{"compound": "Au2Cs2SeS", "space_group": "Amm2", "method": "r2SCAN+rVV10", "hole eff. mass (a direction) [m_0]": 0.59, "hole mass along the b-axis [m_0]": 1.0, "m_h* along c [m_0]": 3.9}